DFT results

ferroelectric LiTaO3, temperature: 300
functional: Boltzmann equation in PBEsol
directionally averaged lattice thermal conductivity κl at 300 K from the phonon BTE with PBEsol force constants: 5.85 W/(m K)
smallest principal value of the PBEsol BTE lattice thermal conductivity tensor at 300 K: 5.22 W/(m K)
lattice thermal conductivity anisotropy κ_max/κ_min at 300 K (PBEsol, BTE): 1.36
average phonon linewidth-to-frequency ratio at 300 K from the Boltzmann transport equation with PBEsol: 2.90 %
relative contribution of phonon coherences to the lattice thermal conductivity at 300 K (BTE, PBEsol): 7.00 %
experiment: thermal conductivity = 4.4 W/(m K) (298 K)

orthorhombic Ga2AlN3 (space group Cmc21, No. 36), temperature: 300, grain: 20
functional: Boltzmann equation in PBEsol
directionally averaged lattice thermal conductivity κl at 300 K from the phonon BTE with PBEsol force constants: 111.75 W/(m K)
smallest principal value of the PBEsol BTE lattice thermal conductivity tensor at 300 K: 105.48 W/(m K)
lattice thermal conductivity anisotropy κ_max/κ_min at 300 K (PBEsol, BTE): 1.11
average phonon linewidth-to-frequency ratio at 300 K from the Boltzmann transport equation with PBEsol: 0.35 %
relative contribution of phonon coherences to the lattice thermal conductivity at 300 K (BTE, PBEsol): 0.11 %
orientation-averaged lattice thermal conductivity κ_lat including grain-boundary scattering (d = 20 nm, T = 300 K, PBEsol-BTE): 9.73 W/(m K)